[r2SCAN+rVV10] Al(001)/Ti-terminated Ti2AlC(0001): interfacial separation = 2.24 angstrom
[r2SCAN with spin–orbit coupling] SrCaZnSbAs (Cmc21), holes (remark: The undoped crystal's own electrons and holes change the coefficient by 10 μV/K or more up to 10¹⁸ per cm³ at 900 K, and the second set's often at heavier doping and lower temperature too. Those values hang on the gap, and on giving electrons and holes the same relaxation time. r2SCAN usually makes a gap too narrow. HSE06 gives these bands a gap of 0.83 eV): Seebeck coefficient S at T = 600 K and doping concentration 1e+18 cm⁻³ = 452 μV K⁻¹, Seebeck coefficient S at T = 600 K and doping concentration 1e+19 cm⁻³ = 267 μV K⁻¹, Seebeck coefficient S at T = 600 K and doping concentration 1e+20 cm⁻³ = 126 μV K⁻¹
[r2SCAN with spin–orbit coupling] rock-salt silver bromide, conduction-band electrons: Seebeck coefficient S at T = 300 K and doping concentration 1e+18 cm⁻³ = -299 μV K⁻¹, Seebeck coefficient S at T = 300 K and doping concentration 1e+19 cm⁻³ = -124 μV K⁻¹, Seebeck coefficient S at T = 300 K and doping concentration 1e+20 cm⁻³ = -32 μV K⁻¹
[r²SCAN] calcium pyrovanadate (P-1, No. 2), neutral calcium vacancy defect (Va_Ca), 2i site at (0.24, 0.84, 0.83), Ca-rich conditions: ΔM_tot = 0.0 μ_B
[r2SCAN with HSE06 band edges] KHfS2F (P2_1/m, No. 11), niobium substitutional on hafnium (NbHf): FWHM at 300 K of the luminescence from hole capture by a centre of charge 0 = 0.46 eV
[r²SCAN] Cu2ZnSnSe3S (Cm, No. 8): L* = 58, CIE 1976 a* coordinate = -3, CIELAB b* = 2, CIELAB chroma C* = 4
[r²SCAN] Gd5Au2Sb (I4/mcm, No. 140): size of the spin moment per gadolinium atom with spin-orbit interaction included = 7.36 μ_B, net μ_spin (SOC) = 40.02 μB per formula unit
[r²SCAN] Ca4GaSi3 (Pmm2, No. 25): bulk modulus B = 53 GPa
[HSE06] MoS2 (P63/mmc): computed minimum direct energy gap = 2.17 eV, computed E_g^SOC = 1.75 eV
[r2SCAN+rVV10] TlNiSbS3 (P2_1/m, No. 11): n-type DOS effective mass = 3.2 mₑ, effective DOS N_c (T = 300 K) = 1.4e+20 cm^-3, energy distance to the next-lowest conduction band with the same spin orientation = 0.21 eV, effective mass of holes = 1.6 mₑ, effective hole mass for density of states calculations = 3.0 mₑ, N_v at 300 K = 1.3e+20 cm^-3
[r2SCAN with HSE06 band edges] Mg2HgCdS4 (I-42m), Li on Hg's site, in the growth that favours it most: ΔE_f(q = +1) with the Fermi energy at the VBM = 0.81 eV, ΔE_f(q = 0) with the Fermi energy at the VBM = 1.09 eV, ΔE_f(q = -1) with the Fermi energy at the VBM = 1.68 eV
[r2SCAN+rVV10 with HSE06 band edges] BaPdS2(110) with an YAg(110) overlayer (remark: this method failed a lab check: a barrier's change between two metals on one substrate): E_c − E_F at the interface = -0.09 eV, E_F − E_v at the interface = 1.30 eV